First-principles data

r2SCAN meta-GGA run on FeRuAlSi (F-43m) finished: ⟨V_Bader⟩(Fe) = 12.8 Å³, ⟨V_Bader⟩(Ru) = 19.1 Å³, ⟨V_Bader⟩(Al) = 4.3 Å³, ⟨V_Bader⟩(Si) = 11.0 Å³
r2SCAN meta-GGA run on Sr2Cu5Zn5 (Pmmm) finished: ⟨V_Bader⟩(Sr) = 18.2 Å³, ⟨V_Bader⟩(Cu) = 16.1 Å³, ⟨V_Bader⟩(Zn) = 17.3 Å³